According to r2SCAN+rVV10, the actinium sulfide AcS₂ (space group P2₁/c) has an average partial charge on actinium by Bader partitioning of 2.07 e and an average partial charge on sulfur by Bader partitioning of -1.03 e.
At the DFT (r2SCAN) level, Sc₄SbP₂ (space group Cmcm) shows an average QTAIM atomic volume of Sc of 13.1 Å³, an average QTAIM atomic volume of Sb of 39.9 Å³ and an average QTAIM atomic volume of P of 28.9 Å³.